Calculated properties

At the PBEsol level, Al₄ScY₃ (P4/mmm, No. 123) shows a density of states within about 0.4 eV of the Fermi level of 0.478 states/eV per atom.

According to r2SCAN with HSE06 band edges, C on N's site in SrWON2 (P1) (site 1a at 1.0 0.03 0.5) has a unpaired electrons (charge 0) of 1 and a unpaired electrons (charge -1) of 0.00.

According to PET-OMat-S (machine-learned potential), MgZnSe2 (R3m) (remark: without LO-TO splitting) has a highest zone-center phonon of 282 cm⁻¹.

According to r²SCAN, BiIn2SbO8 (Cmmm) has a gap slope with pressure of 43.8 meV/GPa, a calculated gap slope with log volume of -7.26 eV, a calculated least direct gap slope with log volume of -7.26 eV and a hydrostatic bulk modulus of 166 GPa.

At the PET-MAD-S 1.6 (machine-learned potential) level, Al₂C₄Ta₅Ti (P3̄m1, No. 164) shows a shear modulus (Hill average) of 105.5 GPa, a Young's modulus (Hill average) of 256.6 GPa, an elastic constant C11 of 288.0 GPa, an elastic constant C12 of 89.16 GPa, an elastic constant C13 of 99.29 GPa and an elastic constant C33 of 211.8 GPa.

According to r²SCAN, wurtzite AsGa (at T = 600 K) has a lattice thermal conductivity (a) of 17 W/(m K), a lattice thermal conductivity (b) of 17 W/(m K) and a lattice thermal conductivity (c) of 16 W/(m K).

According to r2SCAN+U, Mn₂Na₁₄O₉ (P3̄, No. 147) has a hole mass (in the ab plane) of 44 m_e and a hole mass (along c) of 31 m_e.

According to PBEsol, BeMnTe₂ (I4̄2d, No. 122) (in the BeZnTe₂ lattice) has a density of states within about 0.2 eV of the Fermi level of 0.103 states/eV per atom, a spin polarisation near the Fermi level of -20.58 % and a largest spin moment on one atom of 4.182 μB.

At the r²SCAN level, BaSn2O3 (Imma) shows a gap slope with pressure of -99.0 meV/GPa, a calculated gap slope with log volume of 3.08 eV, a calculated least direct gap slope with log volume of 5.78 eV and a hydrostatic bulk modulus of 31.1 GPa.

At the PBEsol level, Cd₃Hg₃Se₅Te (P3m1, No. 156) (under biaxial strain of -1.5% in the (101̄0) plane, other dimensions fixed) shows a lowest optical phonon at the zone centre (negative if imaginary) of 14.20 cm⁻¹.

According to r²SCAN, CrMgZn₄ (F4̄3m, No. 216) has an electrons per atom (filled shells, Cr 3d) of 5.2, a band centre from the Fermi level (filled shells, Cr 3d) of -2.05 eV, an electrons per atom (filled shells, Zn 3d) of 10 and a band centre from the Fermi level (filled shells, Zn 3d) of -7.90 eV.

At the r²SCAN level, AlHfRhV (F4̄3m, No. 216) shows an electron density of states mass of 1.4 m_e, an effective density of conduction states at 300 K of 4e+19 per cm³, a distance to the next conduction band of its spin of 0.22 eV, a distance to the conduction bottom of the other spin of 0.24 eV, a hole mass of 0.43 m_e and a hole density of states mass of 0.56 m_e.

At the r²SCAN level, Sc2NiRh (P4/mmm) shows a width of hyperbolic range of 0.00 eV and a mean interband ε2 from 800 to 2500 nm of 33.

At the HSE06 level, Cs₂LiPa₂Se₆ (C2/m, No. 12) shows a sizes of the largest moments within atomic spheres (Pa) of 0.49 μB.

Measurements on MnSe (NaCl type, Fm-3m) find a band gap of 2.5 eV. At the sX-LDA level, MnSe (R-3m) shows a calculated band gap of 2.36 eV.

At the r²SCAN level, CuGeLa (P6̄m2, No. 187) (biaxially strained by +0.75% in the (0001) plane) (remark: without LO-TO splitting) shows a highest zone-center phonon of 205 cm⁻¹.